Simulation summary

Y6Pt13Ga4 (Im-3m), (211) surface, ending in half a plane of Pt over Pt; r2SCAN; E_vac − E_F 3.67 eV
tetragonal Ti4CuBi2 (I4/mcm); r²SCAN+DMFT at 600 K with a fixed double counting, paramagnetic; charge gap of the paramagnetic DMFT solution 0.0 eV; mass renormalisation factor within DMFT 1.43; Sommerfeld coefficient γ per formula unit from DMFT 36.1 mJ/(mol K²); highest DMFT-calculated instantaneous local moment along the quantization axis 1.68 Bohr magnetons; largest persistent on-site moment along one axis in the paramagnetic DMFT solution 0.42 Bohr magnetons
triclinic K6CuSi2O8 (P-1), neutral oxygen vacancy (V_O), Wyckoff position 2i (0.25, 0.73, 0.99), O-rich limit; r2SCAN; defect formation energy 4.97 eV
orthorhombic CaLaAl3O7 (Cmm2); r2SCAN; centroid of the Ca-projected phonon DOS 187 cm^-1; centroid of the La-projected phonon DOS 130 cm^-1; centroid of the Al-projected phonon DOS 492 cm^-1; centroid of the O-projected phonon DOS 457 cm^-1
orthorhombic BiAsS3 (Pnma); r²SCAN+rVV10; average Bader charge of Bi 1.41 e; average Bader charge of As 0.92 e; average Bader charge of S -0.77 e
TiVBr6 (P-31m); r²SCAN+U+rVV10 shifted to the HSE06 gap; direct absorption edge (α = 10 μm⁻¹) 1.46 eV; ideal PCE at 0.5 μm absorber thickness (direct transitions only) 25.6 %
Y2VPO8 (I-4m2); PET-OMAD-S (machine-learned potential); polycrystalline transverse sound velocity 3.580 km/s; Debye temperature from elastic wave velocities 513.8 K
orthorhombic BaSrMgBi2 (Cmc21); r²SCAN + spin-orbit coupling; spin-orbit-induced spin splitting in the valence band 39 meV; valence-band spin-splitting coefficient α 0.92 eV Å; spin-splitting energy ΔE (CB) 5 meV; k-linear conduction-band spin-splitting coefficient 0.38 eV Å
Ba0.5Sr0.5HfO3/LaYO3 interface, pseudomorphic on LaYO3(001); a dielectric-dependent hybrid + spin-orbit coupling; VBM of Ba0.5Sr0.5HfO3 relative to LaYO3 -0.225 eV; theoretical band gap E_g of Ba0.5Sr0.5HfO3 5.843 eV; theoretical band gap E_g of LaYO3 6.857 eV
orthorhombic La3SbS6 (Cmc21), free carriers (electrons); HSE06 + spin-orbit coupling; peak thermoelectric power factor per relaxation time at 300 K 8.4 ×10¹⁰ W/(m K² s); peak thermoelectric power factor per relaxation time at 600 K 15 ×10¹⁰ W/(m K² s); peak thermoelectric power factor per relaxation time at 900 K 19 ×10¹⁰ W/(m K² s)
La3EuO4Cl4 (Pmm2); r2SCAN; n-type DOS effective mass 6.2 m₀; N_C (300 K) 3.9e+20 cm^-3; separation between the lowest conduction band and the next one of the same spin 4.00 eV; energy separation to the opposite-spin conduction band minimum 3.76 eV; hole mass 5.3 m₀; valence band DOS mass 2.7 m₀
(010)-oriented monoclinic CaMnSi2O6 surface (C2/c), top layer 2 O, then Ca; r²SCAN+U; empty surface state depth below E_C 0.52 eV; half the trace of the surface stress tensor (tensile positive) 1.5 N/m
MgCu2-type ThRu2; r2SCAN; centroid of the Th-projected phonon DOS 80 cm^-1; centroid of the Ru-projected phonon DOS 124 cm^-1
(110)-oriented tetragonal GaMoO4 surface (I41md), top layer 2 O, then GaMo, from the bulk band edges; r²SCAN+U; surface ionisation energy 7.05 eV
Ag2ZnI4 (Pmn21); r²SCAN shifted to the HSE06 gap + spin-orbit coupling; n(0) 2.13; ion-clamped dielectric constant 4.55; index of refraction at 589 nm 2.23; long-wavelength refractive-index anisotropy 0.034; birefringence at 589 nm 0.041; reciprocal dispersive power 15
monoclinic C9H14N4O4 (P21); r²SCAN+rVV10; n-type DOS effective mass 8.4 m₀; N_C (300 K) 6.2e+20 cm^-3; energy offset of the second conduction band from the first 0.10 eV; hole mass 20 m₀; valence band DOS mass 14 m₀; effective density of states in the valence band at 300 K 1.4e+21 cm^-3